First-principles data

Q: What does r2SCAN give for tetragonal Bi4ZnPr2(001) in P-4m2, tetragonal?
A: The r2SCAN E_ads(H2, molecular) is -0.10 eV.